Calculated properties

With r2SCAN, we obtain for PdBa₂S in R-3m a volume of 34 Å³ per atom.

With r2SCAN, we obtain for NpSn3 in Pm-3m a 6d orbital population per Np atom (occupied states) of 2.6, a centroid of the occupied Np 6d PDOS (EF = 0) of -3.39 eV, a 5f orbital population per Np atom (occupied states) of 4.2, a centroid of the occupied Np 5f PDOS (EF = 0) of -1.24 eV, a 5s orbital population per Sn atom (occupied states) of 1.4 and a centroid of the occupied Sn 5s PDOS (EF = 0) of -7.21 eV.

Calculations on Hf₂Sc₂O₇ in C2/m with MACE-MPA-0 (machine-learned potential) yield an E_f of -3.6 eV per atom.

Calculations on PtBa₂O₂F₂ in I4/mmm with HSE06 (remark: doubtful: it includes the strain energy of another functional's geometry) yield an E_f of -2.6 eV per atom.

Calculations on KCs₂BO₃ in C2 with r2SCAN yield an energy above hull (E_hull) of 18 meV per atom, an atomization energy per atom of 4.47 eV per atom and a ρ of 4.08 g cm⁻³.

With r2SCAN+rVV10, against HSE06's band edges, we obtain for a germanium substitutional on arsenic (Ge_As) in AsS in Pbcn a deepest defect level measured from the nearest band edge of 0.08 eV and an acceptor transition level of the dopant relative to the valence-band maximum of 0.08 eV.

Calculations on NbLi₂O₂N in C2/c with r2SCAN shifted to the HSE06 gap yield a computed energy difference ΔE (absorption onset minus band gap) of 0.04 eV, a direct absorption edge (α = 10 μm⁻¹) of 2.67 eV, an α at 589 nm (direct transitions only) of 0.00 per μm and an ideal solar cell efficiency for a 0.5 μm thick absorber with direct absorption only of 17.4 %.

Calculations on Cr₃AlMg₂S₈ in R-3m with r2SCAN yield an electric field gradient (EFG) Vzz at magnesium nuclei of 0.126 ×10²¹ V/m², an EFG asymmetry parameter η at the Mg site of 0.00, a magnitude of e²qQ/h at the Mg site of 0.604 MHz, a highest zero-field quadrupole resonance frequency of the Mg nuclei of 0.181 MHz, an electric field gradient (EFG) Vzz at aluminum nuclei of -0.31 ×10²¹ V/m² and an EFG asymmetry parameter η at the Al site of 0.00.

With r2SCAN, we obtain for LaBa₂CsGe₄ in Pmmn an E_f of -0.6 eV per atom.

With r2SCAN, we obtain for the (0001) surface of Mg2ZnSb2 in P3m1 (ending in half a plane of Mg over Sb) an average surface energy of 0.46 J m-2 and an average isotropic surface stress (positive = tensile) of -1.3 N/m.

With r2SCAN+U, we obtain for α-MnO₂H an average spin moment per Mn atom including induced moments of 4 Bohr magnetons.

With r2SCAN, we obtain for WVNbTi in F-43m an absorptive part of the interband relative permittivity at 0.5 eV of 79, an absorptive part of the interband relative permittivity at 0.75 eV of 48, an absorptive part of the interband relative permittivity at 1 eV of 39, an absorptive part of the interband relative permittivity at 1.25 eV of 30, an absorptive part of the interband relative permittivity at 1.5 eV of 27 and an absorptive part of the interband relative permittivity at 2 eV of 22.

Calculations on NdCo2B2 in I4/mmm with rMS-RPBEl yield a DOS within ~0.2 eV of EF of 0.434 states/eV per atom, a spin polarization near EF of 6.60 % and a largest single-site spin moment (m_max) of 2.798 Bohr magnetons.

With r2SCAN, we obtain for Ga₆Mn₂Hf₃ in Pmmn a bulk modulus B0 of 111 GPa.

With r2SCAN, we obtain for ZnPtHf₂ in Amm2 a shortest Pt–Zn bond length of 2.70 angstrom, a shortest Hf–Pt bond length of 2.77 angstrom and a shortest Hf–Zn bond length of 2.77 angstrom.

With r2SCAN, we obtain for GaPt₅Zr in P4/mmm an electric field gradient (EFG) Vzz at zirconium nuclei of -2.36 ×10²¹ V/m², an EFG asymmetry parameter η at the Zr site of 0.00, a magnitude of e²qQ/h at the Zr site of 10.1 MHz, a highest zero-field quadrupole resonance frequency of the Zr nuclei of 3.02 MHz, an electric field gradient (EFG) Vzz at gallium nuclei of 0.63 ×10²¹ V/m² and an EFG asymmetry parameter η at the Ga site of 0.00.

Calculations on AlMnCr₄ in P4/mmm with r2SCAN yield a stiffness coefficient c11 of 219 GPa, a stiffness coefficient c12 of 32.9 GPa, a stiffness coefficient c13 of 42.7 GPa, a stiffness coefficient c33 of 104 GPa, a stiffness coefficient c44 of 120 GPa and a stiffness coefficient c66 of 116 GPa.

Calculations on Rh₄Sc₅Si₆ in Immm with r2SCAN yield a stiffness coefficient c44 of 81.0 GPa, a stiffness coefficient c55 of 74.2 GPa and a stiffness coefficient c66 of 78.0 GPa.

Calculations on V₂Se₉ in C2/c with r2SCAN+rVV10 yield an average vibrational frequency of the vanadium atoms of 276 1/cm and an average vibrational frequency of the selenium atoms of 145 1/cm.

With r2SCAN, we obtain for Tm5Ni2In4 in Pbam a mean atoms-in-molecules (AIM) basin volume for Tm of 17.2 Å³, a mean atoms-in-molecules (AIM) basin volume for Ni of 20.5 Å³ and a mean atoms-in-molecules (AIM) basin volume for In of 29.3 Å³.

Calculations on C₁₂H₈Cl₅NO in P-1 with r2SCAN+rVV10 shifted to the HSE06 gap yield a direct absorption edge (α = 1 μm⁻¹) of 4.31 eV, a computed energy difference ΔE (absorption onset minus band gap) of 0.14 eV, a direct absorption edge (α = 10 μm⁻¹) of 4.46 eV, an α at 589 nm (direct transitions only) of 0.00 per μm and an ideal solar cell efficiency for a 0.5 μm thick absorber with direct absorption only of 0.0 %.

Calculations on RuMnHf₂ in Fm-3m with r2SCAN yield a μ_Hf of -0.14 Bohr magnetons.

With HSE06, we obtain for the (001) surface of Ca2Ge in Pnma (ending in Ca over Ge, from the bulk band edges) a surface electron affinity of 1.9 eV.

Calculations on La2Ni2O5 in C2/c with r2SCAN+U yield a specific heat cv at 298 K of 0.386 kJ/(kg K).